DFT results

Q: What does DFT-r2SCAN give for KIrSe2 in R-3m?
A: The total magnetic moment per formula unit is 0.00 μ_B.

Q: What does DFT-r2SCAN give for rhombohedral MgAl₂GeO₆ in R3?
A: The total magnetic moment is 0.00 μB/formula unit.

Q: What does r2SCAN+rVV10 give for hexagonal NaSc₃Se₄ in P6₃/mmc?
A: The total spin moment is 0.00 μB per formula unit.

Task: estimate the DFT-r2SCAN result for monoclinic TaNbVWTe₈ in Cm (remark: another spin order may be lower).
Answer: magnetic moment per formula unit 1.89 μB

Task: estimate the TM result for orthorhombic Ag₂MnGaSe₄ in Aem2 (remark: another spin order may be lower).
Answer: total magnetic moment 4.12 μB/formula unit

Task: estimate the DFT-r2SCAN result for tetragonal BaAg(CN)₃ in P4/nmm.
Answer: net magnetic moment 0.00 μB per formula unit

Q: What does DFT-r2SCAN give for monoclinic K₄CrAgAs₃ in P2₁/m?
A: The magnetic moment per formula unit is 0.00 μB.

Q: What does r2SCAN+U give for monoclinic Cu₃Al₂IrO₆ in C2/m?
A: The total magnetic moment is 0.00 μB per formula unit.

Task: estimate the DFT-r2SCAN result for orthorhombic CrNbSe₄ in Cmmm (remark: another spin order may be lower).
Answer: total magnetic moment per formula unit 2.87 μ_B

Task: estimate the PBE+D3(BJ) result for trigonal W₃VS₇Se in P3m1 (remark: another spin order may be lower).
Answer: total spin moment 0.74 μB per formula unit

Task: estimate the DFT-r2SCAN result for tetragonal WO3 in P4/ncc.
Answer: net magnetic moment 0.00 μB per formula unit

Task: estimate the DFT-r2SCAN result for orthorhombic Mo₂CoB₂ in Immm.
Answer: total magnetic moment 0.00 μB per formula unit

Q: What does DFT-r2SCAN give for Rh2In2Sn in P21/m?
A: The net moment is 0.00 μB/formula unit.

Q: What does DFT-r2SCAN give for hexagonal PrNiSb in P6₃/mmc (remark: 4f moments left out)?
A: The magnetic moment per formula unit is 0.00 μB.

Task: estimate the optB86b-vdW result for rhombohedral BiCdTe in R3̄m.
Answer: magnetic moment per formula unit 0.00 μB

Task: estimate the r2SCAN+U result for orthorhombic BaCrO₃ in C222₁.
Answer: net moment 0.00 μB/formula unit

Task: estimate the DFT-r2SCAN result for Cu8(AsPO7)(P2O7)3 in P1 (remark: the magnetic order is undecided).
Answer: total magnetic moment per formula unit 0.00 μB

Task: estimate the DFT-r2SCAN result for NaMn2AsTe in P4mm.
Answer: net magnetic moment 0.00 μB/formula unit

Q: What does r2SCAN+rVV10 give for monoclinic C₆H₁₄Cl₄CoAs₂ in P2₁/c (remark: another spin order may be lower)?
A: The net moment per formula unit is 3.00 μB.

Q: What does r2SCAN+U+rVV10 give for triclinic Mn₇Sb₁₀O₁₈I₈ in P1̄ (remark: the magnetic order is undecided)?
A: The total spin moment is 5.00 μB/formula unit.

Task: estimate the DFT-r2SCAN result for trigonal LaMnRuO₆ in P312.
Answer: net moment per formula unit 0.00 μB

Q: What does DFT (LDA) give for tetragonal Co₂Al₃ in I4/mmm (remark: other calculations of this phase find no net moment)?
A: The total magnetic moment is 0.54 μB per formula unit.

Q: What does DFT-PBE give for orthorhombic tin(II) sulfide in Cmmm?
A: The net moment is 0.00 μB/formula unit.

Task: estimate the DFT-r2SCAN result for ZrPbGeTe in P4/nmm.
Answer: net moment per formula unit 0.00 μB

Q: What does DFT-r2SCAN give for rhombohedral Nd₂Ru₃Pd in R3̄m (remark: 4f moments left out)?
A: The net moment per formula unit is 0.00 μB.

Q: What does HSE06+D3 give for trigonal Ga₃₅AlSe₃₆ in P3m1?
A: The total magnetic moment is 0.00 μB per formula unit.

Q: What does HSEsol give for tetragonal Ba₆Zn₆ZrS₁₄ in I4/mcm?
A: The total magnetic moment is 0.00 μB per formula unit.

Q: What does r2SCAN+D3(BJ)-ATM give for tetragonal Ti₃PdAg₂ in P4/mmm (remark: another spin order may be lower)?
A: The total magnetic moment is 2.99 μB/formula unit.

Task: estimate the DFT-r2SCAN result for Fe2PdNi in I4/mmm.
Answer: net moment 6.99 μB/formula unit

Q: What does DFT-r2SCAN give for orthorhombic K₂SnSb in Pbcm?
A: The net moment per formula unit is 0.00 μB.

Q: What does DFT-r2SCAN give for LaLu3O6 in P21/m?
A: The net magnetic moment is 0.00 μB/formula unit.

Task: estimate the r2SCAN+rVV10 result for Pt3Bi4Te2 in P31m.
Answer: net moment per formula unit 0.00 μB